Simulation summary

* CaFeP2Rh in I-4m2: r2SCAN meta-GGA formation energy from the elements -0.89 eV/atom
* Ca2Ir3Si4Zn in P-4m2: r2SCAN meta-GGA formation energy from the elements -0.77 eV/atom
* CrGdO6S in P-31c: r²SCAN+U formation energy from the elements -2.23 eV/atom
* CuCd4O5 in C2/m: r²SCAN+U formation energy from the elements -1.18 eV/atom
* WCo2GeSi2 in P4mm: DFT-LDA (remark: doubtful: it includes the strain energy of another functional's geometry) formation energy from the elements -0.17 eV/atom
* As3CdCsZn3 in Pmm2: DFT-LDA (remark: doubtful: it includes the strain energy of another functional's geometry) formation energy from the elements -0.22 eV/atom
* PtAu2Al6 in I4/mcm: r2SCAN meta-GGA formation energy from the elements -0.35 eV/atom
* CuBSe2 in Pna21: r2SCAN meta-GGA formation energy from the elements -0.18 eV/atom
* V3F10 in Pmma: r²SCAN+U formation energy from the elements -3.06 eV/atom
* C6H2I4 in P21/c: rVV10 formation energy from the elements 0.02 eV/atom
* Co2FeRh in P4/mmm: DFT (PBEsol) formation energy from the elements 0.05 eV/atom
* MoWSe3Te in P3m1: r²SCAN+D3(BJ) formation energy from the elements -0.55 eV/atom
* CeLiS4Y in Imma: r²SCAN+rVV10 formation energy from the elements -2.02 eV/atom
* Al2CO in P-4m2: HSE06 hybrid DFT (remark: doubtful: it includes the strain energy of another functional's geometry) formation energy from the elements -1.35 eV/atom
* BPd8 in Fm-3m: r2SCAN meta-GGA formation energy from the elements -0.13 eV/atom
* Li3Au4Zn in P4/mmm: GAM (remark: doubtful: it relaxed to a cell whose proportions differ from the given one's by over 8%) formation energy from the elements -0.29 eV/atom
* CuRh2Ta in Fm-3m: r²SCAN-L formation energy from the elements -0.44 eV/atom
* NaO7ScV2 in C2: HSE06 hybrid DFT formation energy from the elements -2.79 eV/atom
* LuZn2SbSO5 in P1: r²SCAN+D3(BJ) (remark: doubtful: it includes the strain energy of another functional's geometry) formation energy from the elements -1.97 eV/atom
* La2SnCl2 in P-3m1: r²SCAN+rVV10 formation energy from the elements -1.96 eV/atom
* Bi3I3OS2 in P31m: r²SCAN+rVV10 formation energy from the elements -0.54 eV/atom
* I6K2LiNa3 in C2/m: r²SCAN+rVV10 formation energy from the elements -1.50 eV/atom
* V6Mo5Sb in Immm: r2SCAN meta-GGA formation energy from the elements -0.13 eV/atom
* PbZrCl6 in C2/m: r²SCAN+rVV10 formation energy from the elements -1.87 eV/atom